Within r2SCAN meta-GGA, ringwoodite (magnesium orthosilicate) is found to have an O quadrupolar asymmetry parameter ηQ of 0.00, a magnitude of the O quadrupole coupling constant of 5.17 MHz and a highest zero-field quadrupole resonance frequency of the O nuclei of 1.55 MHz.
Within r2SCAN meta-GGA, Co₃FeS₄ (space group P4̄3m) is found to have a S quadrupolar asymmetry parameter ηQ of 0.00, a magnitude of the S quadrupole coupling constant of 0.141 MHz and a highest zero-field quadrupole resonance frequency of the S nuclei of 0.071 MHz.
Bi2MgS4 (space group Fd-3m) was studied in r2SCAN+rVV10, where its S quadrupolar asymmetry parameter ηQ equals 0.00, its magnitude of the S quadrupole coupling constant equals 3.55 MHz and its highest zero-field quadrupole resonance frequency of the S nuclei equals 1.78 MHz.
Within r2SCAN meta-GGA, Sc2Co3Pt (space group P63/mmc) is found to have a Sc quadrupolar asymmetry parameter ηQ of 0.00 and a Vzz(Co) of -0.98 ×10²¹ V/m².
Sc₂FePt (space group P4/mmm) was studied in r2SCAN meta-GGA, where its Sc quadrupolar asymmetry parameter ηQ equals 0.00 and its Fe quadrupolar asymmetry parameter ηQ equals 0.00.
Within r2SCAN meta-GGA, Ir₄PdAl₅ (space group P4/mmm) is found to have a Pd quadrupolar asymmetry parameter ηQ of 0.00.
Rh₂Pt₃Sn (space group Fddd) was studied in r2SCAN meta-GGA, where its Rh quadrupolar asymmetry parameter ηQ equals 0.98, its Vzz(Sn) equals 5.00 ×10²¹ V/m² and its Sn quadrupolar asymmetry parameter ηQ equals 0.02.
Within r2SCAN meta-GGA, NaZnSb (sodium zinc antimonide) (space group P4/nmm) is found to have a Sb quadrupolar asymmetry parameter ηQ of 0.00, a magnitude of the Sb quadrupole coupling constant of 9.11 MHz and a highest zero-field quadrupole resonance frequency of the Sb nuclei of 2.73 MHz.